Computed values

Compound  Space group  Case  Functional  Remark  Energy of formation [eV]
YCo9Si4  I4/mcm  neutral Y vacancy, Y-rich  r²SCAN  -  5.40
intermetallic Mg2WPd9  P4/mmm, no. 123  neutral W antisite on the Mg site, 48-atom cell, from the pure elements  r²SCAN+SOC  doubtful: it includes the strain energy of another functional's geometry  1.21
YSc3O6 (yttrium scandium oxide)  P21/m, no. 11  neutral Sc-site vacancy, site 2e at 0.45 0.25 0.33, Sc-rich  r²SCAN  -  13.01
SnGe5Si8  R3m, no. 160  neutral Ge antisite on the Si site (site 1 of 8), 42-atom cell, from the pure elements  SevenNet-0 (machine-learned potential)  -  -0.06
intermetallic Ni2ZnAl2  P4/mbm, no. 127  neutral Ni antisite on the Zn site, 30-atom cell, from the pure elements  SevenNet-l3i5 (machine-learned potential)  -  0.07
intermetallic PdSn6Bi2  P31m, no. 157  neutral Bi self-interstitial, 27-atom cell, from the pure elements  PBEsol  doubtful: a label or description may not fit the structure that was computed  0.80
Sc2Zr2N3  C2/m  neutral N vacancy, site 2a at 0 0 0, N-rich  r²SCAN  -  4.33
Y6GaSb2 (yttrium gallium antimonide)  P31m, no. 157  neutral Sb-site vacancy, 27-atom cell, from the pure elements  PBEsol  -  3.84
In5Al  Cmmm  neutral H interstitial, 36-atom cell, In-rich  PBEsol  doubtful  0.41
HfZrRuRh  F-43m  neutral Zr-on-Hf antisite, 32-atom cell, from the pure elements  r²SCAN  -  0.20
U2Co3Si (uranium cobalt silicide)  P63/mmc, no. 194  neutral U-site vacancy, U-rich  r²SCAN  -  2.46
HgCrO4 (mercury chromium oxide)  Cmcm, no. 63  neutral Hg-site vacancy, Hg-rich  r²SCAN  -  3.56
intermetallic MnGa4Al  I4/mcm, no. 140  neutral H in an interstitial position, 24-atom cell, from the pure elements  PBEsol  -  0.19
WMo3  Pm-3n  neutral Mo vacancy, 32-atom cell, W-rich  PET-MAD-S 1.6 (machine-learned potential)  -  3.56
AgHf4N3 (silver hafnium nitride)  R-3m, no. 166  neutral N-site vacancy, N-rich  r²SCAN  -  3.70
Zr5Sb3S  P-31m, no. 162  neutral S-site vacancy, 54-atom cell, from the pure elements  PBEsol  -  2.53
Mg2TiO4  P4122  neutral Ti vacancy, Ti-rich  r²SCAN  -  14.93
Ca3STe2  P-3m1, no. 164  neutral O in an interstitial position, 24-atom cell, from the pure elements  r²SCAN-L  doubtful: it includes the strain energy of another functional's geometry  -1.10
AlTi3N4 (aluminum titanium nitride)  Pm-3m, no. 221  neutral Ti-site vacancy, Ti-rich  r²SCAN  -  2.28
IrGe4  P3121  neutral Ge vacancy, site 3b at 0.07 0 5/6, Ge-rich  r²SCAN  -  0.34
intermetallic IrAgCu2Al4  P3m1, no. 156  neutral Ir antisite on the Al site (next to 6 Al, 4 Cu and 3 Ir), 32-atom cell, from the pure elements  r²SCAN  -  1.39
Ag2HgSe2 (silver mercury selenide)  C2/m, no. 12  neutral Se-site vacancy, 35-atom cell, from the pure elements  optPBE-vdW  doubtful: it includes the strain energy of another functional's geometry  1.15
CaScCuS2Te  Cmcm  neutral Te-on-Cu antisite, 36-atom cell, from the pure elements  PET-MAD-S 1.6+D3(BJ) (machine-learned potential)  doubtful: the cell, or its vacuum, may be too small for this result  4.02
Sc2Co6B (scandium cobalt boride)  Fm-3m, no. 225  neutral B-site vacancy, 36-atom cell, from the pure elements  HSE06  doubtful: it includes the strain energy of another functional's geometry  -10.38
Na2CdMnCl6  R3  neutral Na vacancy (site 1 of 2), 30-atom cell, from the pure elements  BLYP  doubtful: it includes the strain energy of another functional's geometry  3.90
YPt2B2C  I4/mmm, no. 139  neutral C-site vacancy, 30-atom cell, from the pure elements  HSE06  doubtful: it includes the strain energy of another functional's geometry  1.29
Y2Rh3GaGe4 (yttrium rhodium gallium germanide)  P-4m2, no. 115  neutral Ga antisite on the Rh site (4-fold site), 30-atom cell, from the pure elements  MACE-MPA-0 (machine-learned potential)  -  0.91
BaLaTi2O6 (barium lanthanum titanium oxide)  P4/mmm, no. 123  neutral O-site vacancy (site 2 of 3), 30-atom cell, from the pure elements  r²SCAN  -  5.94
In6P4AsSb  C2, no. 5  neutral P-site vacancy (site 4 of 4), 36-atom cell, from the pure elements  PET-OMat-S (machine-learned potential)  -  1.75
InB3P2As2  Amm2, no. 38  neutral As-site vacancy, 72-atom cell, from the pure elements  HSE06  doubtful: it includes the strain energy of another functional's geometry  0.13
RaCd2P2  I4/mmm  neutral P vacancy, 25-atom cell, from the pure elements  r²SCAN  -  1.94
In4N2PAs  P3m1, no. 156  neutral In-site vacancy (next to 3 N), 32-atom cell, from the pure elements  LDA  doubtful: it includes the strain energy of another functional's geometry  4.14